compound & space group & method & result \\
\hline
tetragonal Cd$_2$HgF$_6$ & I4/mmm, No. 139 & HSE06 & unit cell volume 245.2 Å³; number of atoms in the cell 18 \\
KZnCO3F & P-6m2 & r²SCAN & cell volume V 87.17 Å³; number of formula units Z 1 \\
tetragonal Ni$_2$PdPtFe$_2$ & P4/mmm, No. 123 & r²SCAN & volume of the unit cell 76.42 Å³; number of formula units Z 1 \\
LuAg2 & I4/mmm & SCAN & unit cell volume (Z = 2) 117.8 Å³ \\
orthorhombic WHfSiC & Pmmm, No. 47 & PET-OMAD-S (machine-learned potential) & unit cell volume (4 atoms) 56.24 Å³; volume per atom 14.06 Å³ \\
tetragonal Nb$_5$TiGe$_6$Sb$_5$Te & P4mm, No. 99 & r²SCAN & unit-cell volume (Z = 1) 345.1 Å³ \\
TiTa2Nb2C4 & Cm & PET-OMat-S (machine-learned potential) & unit cell volume 221.8 Å³; number of formula units Z 2 \\
rhombohedral AlLaF$_6$ & R-3m, No. 166 & r²SCAN & cell volume V (hexagonal axes) 276.5 Å³; number of atoms in the cell 24 \\
O & C2/m & r²SCAN+D4 & cell volume V 58.72 Å³; number of atoms in the cell 4 \\
SrTiO3 & Imma & HSE06 & unit cell volume (Z = 4) 236.2 Å³ \\
rhombohedral ZnYAsO & R-3m, No. 166 & r²SCAN & volume of the conventional unit cell (hexagonal axes) 417.3 Å³; number of formula units Z 6 \\
MgYAlSn2 & P3m1 & r²SCAN & cell volume (Z = 1) 130.9 Å³; volume per atom 26.19 Å³ \\
rhombohedral In$_4$AuCo & R-3m, No. 166 & PBE & unit-cell volume (hexagonal axes) 401.0 Å³; number of formula units Z 3 \\
monoclinic SnCd$_4$GeO$_8$ & C2/m, No. 12 & PBEsol & conventional cell volume 372.2 Å³; number of formula units Z 2 \\
orthorhombic Pd$_4$Ca$_2$SiGeAs$_2$ & Amm2, No. 38 & r²SCAN & volume of the unit cell 367.7 Å³; number of formula units Z 2; volume per atom 18.39 Å³ \\
YGaF6 & Fm-3m & r²SCAN & cell volume V 535.5 Å³; number of atoms in the cell 32 \\